DFT-PBEsol run on FeScO3 (R32) finished: volume of the unit cell (hexagonal axes) = 319.6 Å³, number of atoms in the cell = 30, volume per atom = 10.65 Å³
r2SCAN+rVV10 run on AcIr3B (Pm-3m) finished: unit cell volume = 81.60 Å³, number of atoms in the cell = 5
DFT (r2SCAN) run on Sr2BiH (P4/mmm) finished: volume of the unit cell (4 atoms) = 125.9 Å³
MACE-MPA-0+D3(BJ) (machine-learned potential) run on Li4Nb4S7O (Cm) finished: unit cell volume (Z = 2) = 467.2 Å³
DFT (r2SCAN) run on Hf3Be2C4 (R-3m) finished: unit cell volume (hexagonal axes) = 288.6 Å³, number of atoms in the cell = 27
MACE-MPA-0 (machine-learned potential) run on Ca3Mg3Ge2O2 (Fmm2) finished: volume of the unit cell = 751.8 Å³, number of atoms in the cell = 40
DFT (r2SCAN) run on Na2ZnSnO4 (Pc) finished: unit cell volume (16 atoms) = 232.2 Å³
DFT-PBEsol run on LiZnP (F-43m) finished: volume of the unit cell (Z = 4) = 181.7 Å³
hybrid DFT (HSE06) run on TiNbTa4 (F-43m) finished: cell volume = 447.3 Å³, number of atoms in the cell = 24
DFT-PBEsol run on Al2PN (P4/mmm) finished: unit cell volume (Z = 1) = 49.69 Å³, volume per atom = 12.42 Å³
optB88-vdW run on In3Al3P2As4 (P3m1) finished: unit cell volume = 303.6 Å³, number of atoms in the cell = 12
DFT (r2SCAN) run on Rb4BeP2 (R-3m) finished: conventional cell volume (hexagonal axes, 21 atoms) = 760.8 Å³
SevenNet-l3i5 (machine-learned potential) run on YGaO3 (P63/mmc) finished: conventional cell volume (10 atoms) = 128.1 Å³
DFT-PBE run on ScCu2InO4 (P-3m1) finished: volume of the unit cell (Z = 1) = 109.4 Å³, volume per atom = 13.67 Å³
rigid-ion Morse (force field) run on MgZn3O4 (Pm) finished: volume of the conventional unit cell (8 atoms) = 93.90 Å³
MACE-MPA-0 (machine-learned potential) run on Ca2MgRh3 (P63/mmc) finished: unit cell volume = 228.9 Å³, number of formula units Z = 2
DFT (r2SCAN) run on Sc2In2Al3Sb7 (Cm) finished: unit cell volume = 718.9 Å³, number of formula units Z = 2, volume per atom = 25.67 Å³
DFT-PBEsol run on FeAl (R-3m) finished: unit cell volume (hexagonal axes, Z = 3) = 69.15 Å³
HSEsol run on Cs7LiPt4Br8Cl16 (Cmm2) finished: volume of the conventional unit cell = 2234 Å³, number of atoms in the cell = 72
DFT (r2SCAN) run on Ag2CdGeSeS3 (Pmn21) finished: conventional cell volume (16 atoms) = 380.6 Å³
GFN1-xTB (tight binding) run on WMo3Se8 (P-6m2) (remark: doubtful: it relaxed to a cell whose proportions differ from the given one's by over 8%) finished: unit cell volume = 237.0 Å³, number of formula units Z = 1
DFT-PBEsol run on PtBe (P4/mmm) finished: unit-cell volume (Z = 1) = 22.46 Å³, volume per atom = 11.23 Å³
vdW-DF3-opt2 run on Nb2TiGeC4 (P3m1) finished: volume of the conventional unit cell = 106.9 Å³, number of formula units Z = 1, volume per atom = 13.36 Å³
r2SCAN+rVV10 run on ordered Sn0.5Ge1.5O3 (R3) finished: unit-cell volume (hexagonal axes, 30 atoms) = 426.4 Å³
DFT (r2SCAN) run on Ba3PbO4 (Cmmm) finished: cell volume (Z = 2) = 325.5 Å³
DFT (LDA) run on SrMgZnAl2 (Imm2) finished: volume of the unit cell = 215.1 Å³, number of formula units Z = 2
DFT-PBEsol run on InI (Cmcm) finished: volume of the unit cell = 276.8 Å³, number of atoms in the cell = 8
DFT-PBE run on Cd2HgSSe2 (I-4m2) finished: cell volume = 345.0 Å³, number of atoms in the cell = 12
Stillinger-Weber (force field) run on ordered ZnS0.625Se0.375 (P3m1) finished: unit cell volume (16 atoms) = 335.4 Å³
PET-OMAD-S (machine-learned potential) run on Hf6Al2CN (C2/m) finished: volume of the unit cell (Z = 2) = 334.0 Å³
DFT (r2SCAN) run on Sr7Pa4ZrF44 (P1) finished: unit cell volume = 877.5 Å³, number of formula units Z = 1, volume per atom = 15.67 Å³
DFT (r2SCAN) run on TiMnAs (Pnma) finished: unit cell volume (12 atoms) = 175.2 Å³